Calculations on scandium tantalate (ScTaO4) [P-4m2] with MACE-MPA-0 (machine-learned potential) yield a unit cell volume (Z = 1) of 64.60 Å³.
Calculations on AlSc4N5 [C2/m] with SevenNet-0 (machine-learned potential) yield a unit cell volume (20 atoms) of 217.8 Å³ and a volume per atom of 10.89 Å³.